Computed values

compound, space group, case, method, result
Ag2Cu3Al2, No. 12, "(0 0 1) face, 6.9 Å slab", r2SCAN, mean distance to the closest neighbouring atom 2.520 Å; slab thickness between the outermost nuclei 5.522 Å; shortest interatomic distance d_min 2.434 Å
InAl3Sb4, I-42m, "+2% biaxial strain in the (100) plane, other dimensions held", r2SCAN, mean distance to the closest neighbouring atom 2.728 Å; minimum first-shell distance around In 2.856 Å; longest In bond length in the first coordination shell 2.856 Å
Sr2FeO3, No. 71, "(0 0 1) face, 12.4 Å slab", r2SCAN, mean distance to the closest neighbouring atom 2.171 Å; slab thickness between the outermost nuclei 10.41 Å; shortest interatomic distance d_min 1.960 Å
YCrF6, No. 148, "-4.5% equibiaxial strain in (0001), other strain components zero", HSE06, mean distance to the closest neighbouring atom 1.935 Å; minimum first-shell distance around Y 2.168 Å; longest Y bond length in the first coordination shell 2.168 Å
germanium carbide, No. 115, in the SiC lattice, r2SCAN, mean distance to the closest neighbouring atom 1.798 Å; average of the 2 shortest interatomic distances from the Ge site 1.876 Å
SrMgPdGe2, No. 119, sheared by +1.5% between the [100] and [001] axes, r2SCAN, mean distance to the closest neighbouring atom 2.716 Å; minimum first-shell distance around Ge 2.509 Å; longest Ge bond length in the first coordination shell 2.664 Å
TiNb3C2P2, No. 156, "(11-20) face, 6.5 Å slab", r2SCAN, mean distance to the closest neighbouring atom 2.204 Å; slab thickness between the outermost nuclei 5.438 Å; shortest interatomic distance d_min 2.080 Å
Cu6InSn, No. 187, in the Ag6InSn lattice, r2SCAN, mean distance to the closest neighbouring atom 2.661 Å; average of the 12 shortest interatomic distances from the Cu site 2.955 Å